Computed values

Q: What does DFT-r2SCAN give for the (110) surface of orthorhombic GaSi4As (P212121) (remark: may be polar)?
A: The surface energy is 1.2 J/m2.

Q: What does DFT-r2SCAN give for the (10-10) surface of hexagonal Fe3Y (P63/mmc)?
A: The surface energy is 1.6 J/m2.

Task: estimate the DFT-r2SCAN result for the (110) surface of SrPt2Ge2 (P21/c) (remark: perhaps lowered by a distortion).
Answer: surface energy 1.0 J/m2

Q: What does r2SCAN+U give for the (001) surface of triclinic CoBaP2O7 (P-1) (BaO-terminated, with PO2 beneath)?
A: The surface energy is 0.7 J/m2.

Task: estimate the PBEsol+SOC result for the (100) surface of orthorhombic IrFe5 (Cmmm) (thickness t = 4.0 Å).
Answer: surface energy 2.7 J/m2

Task: estimate the DFT-r2SCAN result for the (113) surface of NbMoAl6 (P4/mmm).
Answer: surface energy 1.8 J/m2

Task: estimate the DFT-r2SCAN result for the (100) surface of cubic Be13Ca (Fm-3c) (different surface termination).
Answer: surface energy 2.0 J/m2

Q: What does DFT-r2SCAN give for the (20-1) surface of monoclinic SnGa4O8 (C2/m) (O-terminated, with Ga beneath)?
A: The surface energy is 0.8 J/m2.

Q: What does DFT-r2SCAN give for the (101) surface of tetragonal Pd2EuSb2 (P4/nmm) (terminated by half a plane of Eu, with PdSb beneath)?
A: The surface energy is 0.8 J/m2.

Q: What does DFT-r2SCAN give for the (101) surface of orthorhombic ZnBa2P2 (Ibam)?
A: The surface energy is 0.6 J/m2.

Q: What does DFT-r2SCAN give for the (001) surface of tetragonal InCoTc (I4mm)?
A: The surface energy is 1.4 J/m2.

Q: What does DFT-PBEsol give for the (112) surface of tetragonal AlPt5Zr (P4/mmm)?
A: The surface energy is 2.1 J/m2.

Task: estimate the DFT-r2SCAN result for the (110) surface of YbTl3 (Pm-3m).
Answer: surface energy 0.6 J/m2

Q: What does DFT-r2SCAN give for the (10-13) surface of D019 Ir3W?
A: The surface energy is 3.2 J/m2.

Task: estimate the DFT-r2SCAN result for the (001) surface of tetragonal FeSc2 (I4/mmm) (Sc-terminated, with Fe beneath).
Answer: surface energy 0.9 J/m2

Task: estimate the DFT-r2SCAN result for the (001) surface of tetragonal MgAg2GeTe4 (I-42m).
Answer: surface energy 0.2 J/m2